Simulation summary

Crystal  Space group  Method  Result
LiAl2NbN4  P21  r²SCAN  unit-cell volume 726.4 Å³; number of formula units Z 8
ZrTiAg  I4mm, tetragonal  GGA-PBEsol  unit-cell volume 111.3 Å³; number of formula units Z 2
Sr3InO  Pm-3m  SevenNet-0 (machine-learned potential)  unit-cell volume 141.7 Å³; number of atoms in the cell 5
Co3Al4  Cm, monoclinic  GGA-PBEsol  unit-cell volume 177.5 Å³; number of atoms in the cell 14; volume per atom 12.68 Å³
KTlO2  R-3m, rhombohedral  optB88-vdW  unit-cell volume (hexagonal axes) 195.4 Å³; number of atoms in the cell 12; volume per atom 16.29 Å³
Ni2(AsO4)Cl  I41/amd, tetragonal  r²SCAN+U  unit-cell volume (32 atoms) 430.7 Å³
Hf2N2O  C2/m, monoclinic  PET-OMat-S+D3(BJ) (machine-learned potential)  unit-cell volume (30 atoms) 351.9 Å³
Mn4Fe2BeAl  Pmm2, orthorhombic  r²SCAN+rVV10  unit-cell volume 95.76 Å³; number of atoms in the cell 8; volume per atom 11.97 Å³
RbHgAs  Cmcm, orthorhombic  r²SCAN  unit-cell volume 428.6 Å³; number of atoms in the cell 12
WSe2O7  P1, triclinic  r²SCAN+rVV10  unit-cell volume 139.6 Å³; number of atoms in the cell 10
Ga2AlAs3  Cmc21, orthorhombic  HSEsol  unit-cell volume 536.9 Å³; number of formula units Z 4
Cs6OTe2  P-3m1, trigonal  r²SCAN  unit-cell volume (9 atoms) 387.2 Å³
MgZnO2  P3m1, trigonal  GGA-PBE  unit-cell volume 49.36 Å³; number of formula units Z 1
SrI2 (strontium iodide)  Pbca, orthorhombic  HSE06+D3  unit-cell volume (Z = 8) 940.8 Å³
FePtNi2  Pmma, orthorhombic  EAM (force field)  unit-cell volume (8 atoms) 93.21 Å³
Zn6S5Se  C2/m, monoclinic  BEEF-vdW  unit-cell volume (Z = 2) 419.5 Å³
Cu2MgSiS3Te  Cm, monoclinic  LDA  unit-cell volume 317.8 Å³; number of formula units Z 2
WMoO6  P4mm, tetragonal  GGA-PBEsol  unit-cell volume 111.5 Å³; number of formula units Z 1
YS2 (yttrium disulfide)  P21/c, monoclinic  PET-MAD-S 1.6 (machine-learned potential)  unit-cell volume (Z = 4) 242.5 Å³
Al2S3 (aluminum sulfide)  I41md, tetragonal  PET-OMat-S+D3(BJ) (machine-learned potential)  unit-cell volume (Z = 4) 464.2 Å³
CeTiSi  P4/nmm, tetragonal  GGA-PBE  unit-cell volume 125.3 Å³; number of formula units Z 2
Pt5Au  Cmmm, orthorhombic  GGA-PBEsol  unit-cell volume 184.8 Å³; number of atoms in the cell 12; volume per atom 15.40 Å³
Gd2NiAl4Si2  I4/mmm, tetragonal  PET-OMat-S (machine-learned potential)  unit-cell volume (18 atoms) 330.0 Å³
Sr2Cu3O5  Immm  vdW-DF-cx  unit-cell volume (Z = 2) 278.0 Å³
Sn3Bi2Se6  P-31m, trigonal  MACE-MPA-0 (machine-learned potential)  unit-cell volume 331.5 Å³; number of atoms in the cell 11
ZrSeTe  R3m, rhombohedral  optB88-vdW  unit-cell volume (hexagonal axes, Z = 3) 259.9 Å³; volume per atom 28.88 Å³
CuCo2Pd  P4mm, tetragonal  LDA  unit-cell volume (4 atoms) 45.54 Å³
defect chalcopyrite zinc indium telluride  -  rev-vdW-DF2  unit-cell volume 472.6 Å³; number of formula units Z 2
ordered Mg0.6Zn0.4O  Immm, orthorhombic  PET-OMAD-S (machine-learned potential)  unit-cell volume 190.2 Å³; number of atoms in the cell 20
Mn2Ge  P63/mmc, hexagonal  r²SCAN+rVV10  unit-cell volume (6 atoms) 81.40 Å³
Hf3Ge2  P4/mbm, tetragonal  B3LYP  unit-cell volume 193.9 Å³; number of atoms in the cell 10
Tl4ThTe4  C2/m, monoclinic  r²SCAN  unit-cell volume 691.0 Å³; number of formula units Z 2